First-principles data

Calculations on Gd2PbAt2 (P-3m1) with r2SCAN+rVV10 yield a depth of the monolayer valence band maximum below the vacuum level of 4.17 eV, a monolayer electron affinity χ of 3.84 eV, a vertical distance between the top and bottom atoms of a layer of 7.51 Å, a lattice strain on going from bulk to free-standing monolayer of 0.0 %, an interlayer spacing in the crystal of 10.98 Å and a closest atomic contact between neighboring layers of 4.33 Å.
When BaF2 (Fm-3m) is measured, the refractive index is 1.5 (emission peak 310 nm). Calculations on barium fluoride (P4/nmm) with HSE06+BSE yield an electron–hole binding energy of the lowest direct excitonic state of 1.224 eV, a first bright exciton energy EX of 7.255 eV and a real part of the complex refractive index at 589 nm with excitonic effects of 1.658.